{"compound": "ordered Ba0.5Sr0.5Ca2PAs", "space_group": "I4mm", "system": "in the BaSrCa4P2Sb2 lattice", "method": "DD-RSH-CAM", "theoretical smallest direct gap [eV]": 2.249}
{"compound": "stibiocolumbite (NbSbO4)", "method": "r2SCANh", "magnetic moment per atom [Bohr magnetons per atom]": 0.00}
{"compound": "Ca3Pd5Ga2", "space_group": "P4/mbm", "method": "r2SCAN", "bare intraband plasma frequency ħω_p [eV]": 4.69, "smallest eigenvalue of the unscreened plasma frequency tensor [eV]": 3.15, "position of the lowest plasmon resonance [eV]": 9.35, "plasmonic quality factor −ε1/ε2 at 633 nm": 0.95, "total solar absorptance of an opaque surface [%]": 31, "VLT (10 nm film) [%]": 43}
{"compound": "Zn3GaAlSe6", "space_group": "R3", "system": "Ga-on-Al antisite", "method": "DD-RSH-CAM", "(+/0) defect level above the top of the valence band [eV]": 0.04, "(+/0) defect level below the bottom of the conduction band [eV]": 3.09}
{"compound": "HfTiPtS6", "space_group": "P3m1", "system": "neutral Hf-on-Pt antisite, 36-atom cell, from the pure elements", "method": "LDA", "remark": "doubtful: it includes the strain energy of another functional's geometry", "ΔEf [eV]": -2.77}
{"compound": "Cu2MgGeSe4", "space_group": "I-4", "method": "SevenNet-l3i5 (machine-learned potential)", "minimum optical phonon frequency ω_min at the Γ point (imaginary modes negative) [1/cm]": 53.73}
{"compound": "Zn(N3)2 (zinc azide)", "space_group": "P2_1/c", "system": "free holes", "method": "HSE06 + SOC", "maximum PF/τ at 300 K [×10¹⁰ W/(m K² s)]": 7.7, "maximum PF/τ at 600 K [×10¹⁰ W/(m K² s)]": 12, "maximum PF/τ at 900 K [×10¹⁰ W/(m K² s)]": 16}
{"compound": "ThSiO4(100) (I4_1/amd)/Cu2ZnSiS4(010) (Pmn2_1) stack", "method": "r2SCAN+rVV10", "work of separation [J m⁻²]": 0.936, "shortest interatomic distance across the interface [Å]": 2.04, "interface dipole [eV]": -0.227}
{"compound": "CaIrPtSi2", "space_group": "Cmme", "system": "Ag substituting for Ir, 1 in 6", "method": "r2SCAN+SOC", "electronic DOS in a window of about ±0.4 eV centered on the Fermi energy [states/eV per atom]": 0.351}
{"compound": "YTi2Pt2In3", "space_group": "Amm2", "method": "r2SCAN", "Fermi-level DOS projected onto Y 4d orbitals (per eV per Y atom)": 0.29, "Fermi-level DOS projected onto Ti 3d orbitals (per eV per Ti atom)": 0.82, "Fermi-level DOS projected onto Pt 5d orbitals (per eV per Pt atom)": 0.18, "Fermi-level DOS projected onto In 5s orbitals (per eV per In atom)": 0.031, "Fermi-level DOS projected onto In 5p orbitals (per eV per In atom)": 0.15}
{"compound": "C15H15N3O2S", "space_group": "P-1", "method": "r2SCAN+rVV10", "average atomic basin volume of carbon from Bader analysis [Å³]": 10.1, "average atomic basin volume of hydrogen from Bader analysis [Å³]": 5.9, "average atomic basin volume of oxygen from Bader analysis [Å³]": 15.5, "average atomic basin volume of nitrogen from Bader analysis [Å³]": 12.8, "average atomic basin volume of sulfur from Bader analysis [Å³]": 29.8}
{"compound": "Hg2Mo2TeO9", "space_group": "P2_1/c", "method": "r2SCAN", "Eg (r2SCAN, no SOC) [eV]": 2.29}
{"compound": "RbNaTlSb", "space_group": "R3m", "method": "r2SCAN+rVV10", "average atomic basin volume of rubidium from Bader analysis [Å³]": 31.7, "average atomic basin volume of sodium from Bader analysis [Å³]": 11.1, "average atomic basin volume of thallium from Bader analysis [Å³]": 45.5, "average atomic basin volume of antimony from Bader analysis [Å³]": 57.6}
{"compound": "CaHgP2O7", "space_group": "P-1", "method": "r2SCAN", "electron band mass [m_e]": 0.65}
{"compound": "LaHfNbO5", "space_group": "Pca2_1", "method": "r2SCAN", "theoretical band-gap energy [eV]": 1.69}
{"compound": "Ca4OF6", "space_group": "P4_2/nmc", "method": "r2SCAN", "highest principal lattice thermal conductivity (LTC) at 300 K from an r2SCAN phonon BTE calculation [W/m·K]": 5.83}
{"compound": "BeCdO2", "space_group": "I-42d", "method": "PBEsol", "V/N [A^3/atom]": 10.4}
{"compound": "non-crystalline Ge–Si–Se (28 at.% Ge, 23 at.% Si and 49 at.% Se)", "method": "r2SCAN+rVV10", "remark": "a learned potential made the glass; its conductivities tend to be high", "300 K min. thermal conductivity (Cahill-Pohl) [W/m·K]": 0.37, "κ_min (Cahill-Pohl, high-T limit) [W/m·K]": 0.38, "P-wave velocity VP [km/s]": 2.90, "shear wave velocity [km/s]": 1.63}
{"compound": "ordered SbTe0.5S2.5", "space_group": "Cmcm", "system": "(100)-oriented surface", "method": "r2SCAN+rVV10", "γ_surf [J m⁻²]": 0.12}
{"compound": "Zr2BN", "space_group": "Cmcm", "method": "r2SCAN", "relative spread of the superconducting gap over the Fermi surface (r2SCAN, with any SOC correction) [%]": 113, "clean-limit λL (r2SCAN, SOC-corrected where applicable) [nm]": 62, "ξ0 (clean limit) [nm]": 476, "λ⟨ω²⟩ (r2SCAN, with any SOC correction) [meV²]": 740, "ω_log (r2SCAN, with any SOC correction) [meV]": 30.2}
{"compound": "GaPOS3", "space_group": "P1", "system": "ε_[001] = +2.4%, uniaxial", "method": "r2SCAN", "minimum optical phonon frequency ω_min at the Γ point (imaginary modes negative) [1/cm]": 91.92, "ε∞ (isotropic average)": 4.366, "long-wavelength refractive index n∞ averaged over polarisation directions": 2.090}
{"compound": "SrMg2Pt3", "space_group": "P6/mmm", "method": "r2SCAN", "C_abs/V of a small sphere in water (400–700 nm) [μm²/μm³]": 28, "C_abs/V of a small sphere in water (700–1350 nm) [μm²/μm³]": 4.1}
{"compound": "Pt3Zn on Si(001)", "method": "r2SCAN with HSE06 band edges", "remark": "this method failed its lab check", "n-type barrier height [eV]": 0.65, "p-type barrier height [eV]": 0.47}
{"compound": "C8H28AgBiBr8N4", "space_group": "P-1", "method": "r2SCAN+rVV10", "theoretical minimum direct band gap with spin-orbit coupling [eV]": 1.78}
{"compound": "Ca2Zn(BO3)2", "space_group": "C2/m", "method": "r2SCAN", "minimum B–O interatomic distance [Å]": 1.36, "minimum Zn–O interatomic distance [Å]": 2.06, "minimum Ca–O interatomic distance [Å]": 2.44}
{"compound": "Sc2Mg6Zr", "space_group": "P6/mmm", "method": "r2SCAN", "V/N [A^3/atom]": 22.9}
{"compound": "Mg13Ni10O24", "space_group": "P-1", "method": "r2SCAN+U", "theoretical lowest direct bandgap [eV]": 0.82}
{"compound": "ordered Mg0.5Zn0.5Cu2", "space_group": "F-43m", "method": "r2SCAN", "real part of the dielectric constant at a wavelength of 633 nm": -16, "imaginary part of the dielectric function at 633 nm": 7.5}
{"compound": "MgGa2SiN4", "space_group": "I-42m", "method": "r2SCAN", "dE_g/dT due to thermal expansion at 300 K [meV/K]": -0.10, "ΔEg from zero-point lattice expansion [meV]": -65, "ΔEg(300 K) from thermal expansion (incl. zero-point) [meV]": -77}
{"compound": "Ba2Pd6PtSi", "space_group": "C2/m", "method": "r2SCAN", "theoretical band-gap energy [eV]": 0.00}
{"compound": "Mg3SeS2", "space_group": "Immm", "system": "interstitial Mg", "method": "r2SCAN with HSE06 band edges", "remark": "further charges may be stable", "(2+/+) defect level above the top of the valence band [eV]": 2.90, "(2+/+) defect level below the bottom of the conduction band [eV]": 0.32}
{"compound": "Y2BiRuO8", "space_group": "Cmmm", "method": "r2SCAN", "4d-projected electron count per Ru site in the occupied bands": 5.6, "barycentre of the filled part of the Ru 4d band referenced to the valence band edge Ev [eV]": -4.02, "2p-projected electron count per O site in the occupied bands": 4.9, "barycentre of the filled part of the O 2p band referenced to the valence band edge Ev [eV]": -2.84}